DFT results

barium disilicide (BaSi$_{2}$) (P6/mmm), (10$\bar{1}$1)-oriented surface, 14.5-Å-thick slab by DFT-PBEsol → density of electronic states g(E) within roughly 0.2 eV on either side of the Fermi level 0.443 states/eV per atom
AuSr$_{2}$As (R$\bar{3}$m) by r2SCAN+rVV10 → E$_{form}$ -1.03 eV atom⁻¹
La2CuAu3 (Fmmm) by DFT-r2SCAN → ħω_p (intraband, unscreened) 4.54 eV, lowest of the three principal unscreened plasma energies 3.80 eV, lowest volume plasmon energy E$_{p}$ 11.32 eV, localised surface plasmon Q factor (−ε$_{1}$/ε$_{2}$) for 633 nm light 1.2, total solar absorptance of an opaque surface 36 %, daylight transmission at 10 nm thickness 47 %
As$_{2}$Te (P$\bar{3}$m1) by optB86b-vdW → net spin moment 0.00 μB/atom
WSSe (Pnnm), two-dimensional (2D) nanosheet, thickness of 3 layers by HSE06+D3 → cleavage energy E$_{cl}$ 0.39 J/m²
InZnZrHf (I4/mmm), at a pressure of 15 GPa by rVV10 → calculated bandgap 0.00 eV
Mo$_{2}$OF$_{8}$ (C2/m) by r2SCAN+U+rVV10 → asymptotic Curie temperature 569 K
Cu$_{2}$GeO$_{3}$ (Pnma) by DFT-r2SCAN → E$_{form}$ -1.06 eV atom⁻¹
InZnAsTe (Pmn2$_{1}$), temperature: 300 by DFT-HSE06 → highest principal lattice thermal conductivity at 300 K from the Peierls–Boltzmann equation with the HSE06 hybrid functional 12.69 W/(m K), orientation-averaged phonon thermal conductivity at 300 K excluding phonon-isotope scattering (BTE with the HSE06 hybrid functional) 11.52 W/(m K), relative contribution of four-phonon processes to the scattering of heat-carrying modes at 300 K, from the Boltzmann transport equation with HSE06 13.4 %, phonon mean free path at 50% cumulative lattice thermal conductivity at 300 K (BTE, HSE06) 204.2 nm, a-axis lattice thermal conductivity at 300 K (BTE, HSE06) 12.69 W/(m K), lattice thermal conductivity along the b axis at 300 K from the Boltzmann transport equation with HSE06 10.40 W/(m K)
CaSn2S4 (Pnma) by r2SCAN+rVV10 → C44 16.9 GPa, C55 19.4 GPa, C66 14.7 GPa
PuLaBr$_{5}$ (P2$_{1}$/m) by r2SCAN+rVV10 → net spin moment 0.86 μB/atom
Ga$_{4}$Pd$_{2}$Mg$_{3}$ (C2/m) by DFT-r2SCAN → EFG tensor eigenvalue V$_{zz}$ for Pd 3.30 ×10²¹ V/m², EFG asymmetry parameter η at the Pd site 0.45, modulus of the palladium nuclear quadrupole coupling e²Qq/h 52.7 MHz, highest nuclear quadrupole resonance frequency of palladium 15.2 MHz
double perovskite strontium aluminum tantalate, at a pressure of 10 GPa by DFT-PBEsol → minimum optical phonon frequency ω$_{min}$ at the Γ point (imaginary modes negative) -60.87 cm⁻¹
SnZnPdRu (Pmmm) by DFT-r2SCAN → real dielectric function ε$_{1}$(633 nm) 0.78, imaginary relative permittivity (2nk) at 633 nm 14
Ag2PdCl2F2 (Cmce) by DFT-r2SCAN → average Bader volume of Ag 19.6 Å3, average Bader volume of Pd 18.5 Å3, average Bader volume of Cl 24.5 Å3, average Bader volume of F 14.0 Å3
Mg14ZnNiO16 (P4/mmm) by r2SCAN+U → 1D u$_{rms}$(Mg) at 298 K 0.063 angstrom, 1D u$_{rms}$(Zn) at 298 K 0.066 angstrom, 1D u$_{rms}$(Ni) at 298 K 0.058 angstrom, 1D u$_{rms}$(O) at 298 K 0.063 angstrom
GaMg$_{2}$PN$_{4}$ (Pmn2$_{1}$), nitrogen self-interstitial (N$_\text{i}$) by r2SCAN with HSE06 band edges → emission linewidth at 300 K for hole capture by the -1 charge state 0.68 eV
aluminum vanadate (AlVO$_{4}$) (C2/m), fluorine on the oxygen site (F$_\text{O}$), Wyckoff site 4i, x = 0.14, y = 0, z = 0.01 by r2SCAN with HSE06 band edges (remark: further charges may be stable) → unpaired electron number in the q = +1 state 0.00, unpaired electron number in the q = 0 state 1
rock-salt strontium telluride (Fm$\bar{3}$m) by RPBE → cell length a 6.816 angstrom [measured: a = 6.66 Å (NaCl type, 298 K)]
Ni$_{3}$Sn$_{4}$(20$\bar{1}$) (C2/m)/SnS(100) (Pnma) stack by r2SCAN+rVV10 → shortest nearest-neighbor distance across the interface 2.59 angstrom, interface dipole Δ 0.14 eV
ZrBa$_{2}$Li$_{2}$S$_{5}$ (C2/m), (001) plane strained biaxially by -0.5% by DFT-PBEsol (remark: without LO-TO splitting) → highest optical phonon frequency at Γ 462 cm⁻¹
Au$_{4}$Cu$_{3}$V (Pmma) by DFT-r2SCAN → EFG tensor eigenvalue V$_{zz}$ for V -1.14 ×10²¹ V/m², modulus of the vanadium nuclear quadrupole coupling e²Qq/h 1.43 MHz, highest nuclear quadrupole resonance frequency of vanadium 0.300 MHz
CaB12C2 (Imma) by r2SCAN shifted to the HSE06 gap → real part of the refractive index for E ∥ a at 589 nm 2.82, n$_{b}$(589 nm) 2.81, refractive index along the c axis at 589 nm 2.89
TaB$_{2}$(10$\bar{1}$1) (P6/mmm)/GdVO$_{4}$(110) (I4$_{1}$/amd) interface by r2SCAN+rVV10 with HSE06 band edges (remark: this method failed a lab check: a barrier's change between two metals on one substrate; 4f levels left out) → barrier height Φ$_{Bn}$ 0.47 eV, barrier height Φ$_{Bp}$ 3.99 eV